1. Sr2Mg2SiGe (space group P4mm): GGA-PBEsol bulk modulus K 44 GPa
2. CrBON (space group Pmc2₁), temp. 600 K: r²SCAN a-axis lattice thermal conductivity 18 W m-1 K-1, b-axis lattice thermal conductivity 7.3 W m-1 K-1, lattice part of the thermal conductivity along c 7.8 W m-1 K-1
3. Ti₂InN MAX phase, Be on the In site, 1 out of 8: r²SCAN DOS within ~0.4 eV of EF 0.480 states/eV per atom
4. Sc₃Ga₅O₁₂ (space group Ia3̄d), missing Sc atom: r2SCAN with HSE06 band edges zero-phonon energy for electron capture at a centre of charge -2 3.58 eV, Franck–Condon shift for electron capture at charge -2 1.50 eV, ⟨ħω⟩ (e⁻ capture, initial q = -2) 52 meV, lower bound on the Huang–Rhys factor S for electron capture in charge state -2 28.8, classical activation energy for non-radiative electron capture by a centre of charge -2 0.73 eV, PL peak position for radiative electron capture by the -2 charge state 2.08 eV
5. K₂MgCl₂I₂ (space group I4/mmm), under 1.5 GPa: HSE06+BSE electron–hole binding energy of the lowest direct excitonic state 0.666 eV, first bright exciton energy EX 4.213 eV, n at 589 nm including e–h interaction 1.936
6. Cu₄O(PO₄)₂ (space group P1̄): r2SCAN+U energy above the hull (EAH) 6 meV/atom, crystal density 4.52 g/cm3
7. CuGa₂ (space group I4/mcm): r²SCAN (remark: metallic, and in good metals electrons carry most of the heat) Pugh's ratio B/G 2.96, vl 4.36 km/s, transverse wave speed cT 2.11 km/s, average speed of sound 2.37 km/s, θD 286 K, lower limit of lattice thermal conductivity 0.79 W m-1 K-1
8. Cu(100)/SrTe(100) junction: r2SCAN+rVV10 shortest film–substrate distance 2.67 angstrom, interface dipole potential step ΔV 1.58 eV